DFT results

Calculations on Y2HfScZn12 [P-6m2] with DFT (r2SCAN) yield a volume of the conventional unit cell of 272.3 Å³ and a number of formula units Z of 1.

With rev-vdW-DF2, we obtain for tetradymite-type Sb2SeTe2 [R-3m] a volume of the conventional unit cell (hexagonal axes, 15 atoms) of 462.5 Å³ and a volume per atom of 30.83 Å³.

With DFT (r2SCAN), we obtain for HfPdCuZn [F-43m] a volume of the conventional unit cell (Z = 4) of 245.1 Å³.

Calculations on RbTh2(AsO4)3 [C2/c] with DFT (PBEsol) yield a volume of the conventional unit cell of 1053 Å³ and a number of atoms in the cell of 72.

With r2SCAN+U+rVV10, we obtain for VReBr6 [P31m] a volume of the conventional unit cell (8 atoms) of 225.4 Å³ and a volume per atom of 28.17 Å³.

Calculations on Sr2Ir [C2/m] with r2SCAN+D3(BJ)-ATM yield a volume of the conventional unit cell (Z = 4) of 372.4 Å³.

With DFT (r2SCAN), we obtain for Fe2RhPd [P4/mmm] a volume of the conventional unit cell (Z = 1) of 54.52 Å³.

With DFT (PBEsol), we obtain for Cs3Ag3As2 [R-3m] a volume of the conventional unit cell (hexagonal axes, Z = 3) of 760.8 Å³.

Calculations on CuCoF6 [P-1] with r2SCAN+U yield a volume of the conventional unit cell (Z = 1) of 91.92 Å³.

With PBE+D3(BJ), we obtain for AlB5N6 [R32] a volume of the conventional unit cell (hexagonal axes) of 342.3 Å³ and a number of formula units Z of 3.

Calculations on Ti2TaPt [P42/mmc] with DFT (r2SCAN) yield a volume of the conventional unit cell of 130.7 Å³, a number of atoms in the cell of 8 and a volume per atom of 16.34 Å³.

Calculations on ScHfCoZn [P4mm] with PET-OMat-S (machine-learned potential) yield a volume of the conventional unit cell (4 atoms) of 68.17 Å³.

Calculations on La2CuI2 [R-3m] with r2SCAN+D3 yield a volume of the conventional unit cell (hexagonal axes) of 535.2 Å³ and a number of atoms in the cell of 15.

With vdW-DF2, we obtain for CsGdHgSe3 [Cmcm] a volume of the conventional unit cell of 848.4 Å³ and a number of atoms in the cell of 24.

Calculations on rutile chromium dioxide [P42/mnm] with DFT (PBEsol) yield a volume of the conventional unit cell of 56.04 Å³, a number of formula units Z of 2 and a volume per atom of 9.339 Å³.

With PET-MAD-S 1.6 (machine-learned potential), we obtain for SiSn [I-4m2] a volume of the conventional unit cell of 87.26 Å³, a number of formula units Z of 2 and a volume per atom of 21.81 Å³.

Calculations on Ni2PtPd [P4/mmm] with SOGGA yield a volume of the conventional unit cell (Z = 1) of 50.27 Å³.

With DFT (r2SCAN), we obtain for TaWCN [Pmm2] a volume of the conventional unit cell (Z = 1) of 42.44 Å³ and a volume per atom of 10.61 Å³.

Calculations on BaAl2B2O7 [R32] with PET-OMAD-S (machine-learned potential) yield a volume of the conventional unit cell (hexagonal axes, 36 atoms) of 491.8 Å³.

With PET-OMat-S (machine-learned potential), we obtain for TaCrN2 [P-6m2] a volume of the conventional unit cell (4 atoms) of 38.85 Å³.

With DFT (r2SCAN), we obtain for TiBiO3 [Pm-3m] a volume of the conventional unit cell (Z = 1) of 61.29 Å³ and a volume per atom of 12.26 Å³.

With DFT (r2SCAN), we obtain for Hf2NbAu [P4/mmm] a volume of the conventional unit cell (Z = 1) of 77.92 Å³.

With GFN1-xTB (tight binding), we obtain for AlGa3O6 [Cm] a volume of the conventional unit cell of 221.1 Å³ and a number of atoms in the cell of 20.

Calculations on Y4GaSe3 [I4/mmm] with DFT (r2SCAN) yield a volume of the conventional unit cell of 391.8 Å³ and a number of formula units Z of 2.